Computed values

Sb2MnO5 [#36] was studied in PBE+U, where its volume of the conventional unit cell equals 438.7 Å³, its number of formula units Z equals 4 and its volume per atom equals 13.71 Å³. Within DFT-r2SCAN, LiSr2AgO4 [P4/mmm] is found to have a unit cell volume of 110.7 Å³ and a number of atoms in the cell of 8. TaMoTe4 [#38] was studied in rev-vdW-DF2, where its unit cell volume (12 atoms) equals 313.5 Å³. cubic tantalum carbide was studied in DFT-r2SCAN, where its volume of the conventional unit cell (Z = 4) equals 89.16 Å³. In2P2S2TeSe5 [P1] was studied in DFT-PBEsol, where its cell volume equals 327.4 Å³, its number of atoms in the cell equals 12 and its volume per atom equals 27.28 Å³. Within PET-OMat-S (machine-learned potential), Sn3Si4C3 [#160] is found to have a conventional cell volume (hexagonal axes, 30 atoms) of 542.5 Å³. TiSnTe4 [I-4] was studied in PET-OMAD-S (machine-learned potential), where its unit cell volume equals 400.5 Å³ and its number of atoms in the cell equals 12. Cr3MoO12 [#99] was studied in DFT-r2SCAN, where its unit cell volume equals 220.5 Å³ and its number of formula units Z equals 1.